[r²SCAN] RhPd3Ge4 (Pm): states at the Fermi level per eV per atom of its element (Rh 4d) = 0.36, states at the Fermi level per eV per atom of its element (Pd 4d) = 0.16, states at the Fermi level per eV per atom of its element (Ge 4s) = 0.059, states at the Fermi level per eV per atom of its element (Ge 4p) = 0.20
[r²SCAN + SOC] Ca2ZnMoO6 (#14), holes: Seebeck coefficient at 600 K (doping 1e+18 per cm³) = 844 μV/K, Seebeck coefficient at 600 K (doping 1e+19 per cm³) = 646 μV/K, Seebeck coefficient at 600 K (doping 1e+20 per cm³) = 448 μV/K, Seebeck coefficient at 600 K (doping 1e+21 per cm³) = 253 μV/K
[r²SCAN] Hf4C2Bi (#166): energy of formation = -0.68 eV/atom
[HSE06] tetragonal PdS: energy of formation = -0.53 eV/atom; vs lab value: formation enthalpy = -75 kJ/mol
[r²SCAN with HSE06 band edges] CaTa2O(P4O13)(P2O7) (#12), fluorine atom occupying an oxygen lattice site, site 4i at 0.28 0 0.46, in the growth that favours it most (remark: further charges may be stable; Its formation energy is below zero at every Fermi level, so either the crystal takes up this defect in bulk, or a competing phase that would limit it isn't listed): formation energy with Fermi level at valence band top (charge +1) = -3.92 eV, formation energy with Fermi level at valence band top (charge 0) = -0.12 eV
[DD-r²SCANH] Al2PAs (#31), -1.2% uniaxial strain along [010]: computed band gap = 2.49 eV
[r²SCAN] CaTiF6 (#148): electronic permittivity = 2.11, ionic permittivity = 4.03, refractive index = 1.45, birefringence = 0.004, reflectance below the gap = 0.034, electronic polarisability = 8.53 Å³ per formula unit
[r²SCAN+rVV10] P42/mnm germanium dioxide (110) on top of P42/ncm gold(I) bromide (001), fit 2: work of separation = 0.242 J/m², shortest distance across = 3.22 Å, interface dipole = 0.229 eV
[r²SCAN] LaZn2Al3 (#12): energy of formation = -0.34 eV/atom
[MACE-MPA-0+D3(BJ) (machine-learned potential)] SrCaMgTeO6 (Cm): energy of formation = -2.59 eV/atom
[HSE06] Ge2Te3 (#166): computed band gap = 0.00 eV
[HSE06] I-42d CuInS2(103) on I-42d CuGaSe2(103), fit 3 (remark: not checked against measurements): valence offset (film less substrate) = -0.19 eV, conduction offset (film less substrate) = -0.37 eV